First-principles data

Zr$_{2}$HfCo$_{6}$Si$_{6}$ (space group Fmmm, no. 69)
functional: GGA-PBEsol
volume of the unit cell: 785.2 Å³
number of atoms in the cell: 60

Pt2CuAg (space group P4/mmm)
functional: MACE-MPA-0 (machine-learned potential)
volume of the unit cell: 61.00 Å³
number of atoms in the cell: 4
volume per atom: 15.25 Å³

bismuth oxytelluride (space group I4/mmm, no. 139)
functional: GGA-PBE
volume of the unit cell: 212.0 Å³
number of atoms in the cell: 10

SOD-magnesium monoxide
functional: rigid-ion Morse (force field)
volume of the unit cell (12 atoms): 180.1 Å³

Pa$_{2}$Th$_{2}$O$_{9}$ (space group P$\bar{3}$m1, no. 164)
functional: r²SCAN
volume of the unit cell (13 atoms): 183.2 Å³

InPtTa (space group F$\bar{4}$3m, no. 216)
functional: r2SCAN+SOC
volume of the unit cell: 240.6 Å³
number of formula units Z: 4
volume per atom: 20.05 Å³

GaIn$_{3}$Se$_{4}$ (space group P3m1, no. 156)
functional: MACE-MPA-0+D3(BJ) (machine-learned potential)
volume of the unit cell (8 atoms): 230.6 Å³

CaB$_{2}$C$_{2}$ (space group I4/mcm, no. 140)
functional: r2SCAN+rVV10
volume of the unit cell: 209.2 Å³
number of formula units Z: 4

Cd2Zn3S4Se (space group R3m)
functional: WC
volume of the unit cell (hexagonal axes, 30 atoms): 655.6 Å³

BiNiTe (space group Pmn2$_{1}$, no. 31)
functional: r2SCAN+rVV10
volume of the unit cell (Z = 2): 137.8 Å³

BiBaSr (space group I4/mmm, no. 139)
functional: r²SCAN
volume of the unit cell: 497.6 Å³
number of formula units Z: 4

Pt$_{4}$Th$_{3}$Sb$_{4}$ (space group P$\bar{4}$3m, no. 215)
functional: r²SCAN
volume of the unit cell (Z = 1): 306.9 Å³

Zr$_{3}$Sb$_{4}$O$_{12}$ (space group Ccc2, no. 37)
functional: HSE
volume of the unit cell (76 atoms): 1170 Å³

BaLu2O4 (space group Cmcm)
functional: r²SCAN
volume of the unit cell: 423.1 Å³
number of formula units Z: 4
volume per atom: 15.11 Å³

Al$_{5}$Cu$_{2}$Ni$_{2}$Ru (space group P4mm, no. 99)
functional: vdW-DF-cx
volume of the unit cell: 126.3 Å³
number of atoms in the cell: 10

Ni$_{3}$FeMn$_{4}$ (space group Fmm2, no. 42)
functional: GGA-PBEsol
remark: doubtful
volume of the unit cell (Z = 4): 328.3 Å³

Sr$_{2}$SCl$_{2}$ (space group C2/m, no. 12)
functional: vdW-DF2
volume of the unit cell (Z = 2): 312.5 Å³

SnGe (space group P63/mmc)
functional: GFN1-xTB (tight binding)
remark: doubtful: it relaxed to a cell whose proportions differ from the given one's by over 8%
volume of the unit cell: 85.77 Å³
number of formula units Z: 2
volume per atom: 21.44 Å³

Mg3Cd3S4Se2 (space group P3m1)
functional: HSE
volume of the unit cell: 303.0 Å³
number of formula units Z: 1

Sr3Cu2Sc2O5S2 (space group I4/mmm)
functional: r²SCAN
volume of the unit cell: 429.2 Å³
number of atoms in the cell: 28

BiSc$_{3}$As$_{4}$O$_{16}$ (space group P2, no. 3)
functional: GGA-PBEsol
volume of the unit cell: 269.1 Å³
number of formula units Z: 1
volume per atom: 11.21 Å³

HgCd$_{2}$Mg$_{2}$Te$_{5}$ (space group R3m, no. 160)
functional: PET-OMAD-S (machine-learned potential)
volume of the unit cell (hexagonal axes): 1018 Å³
number of atoms in the cell: 30

AgMg2GaTe4 (space group Pmn21)
functional: r2SCAN+rVV10
volume of the unit cell (Z = 2): 509.3 Å³

V2MoAl (space group P42/mmc)
functional: r²SCAN
volume of the unit cell: 113.8 Å³
number of atoms in the cell: 8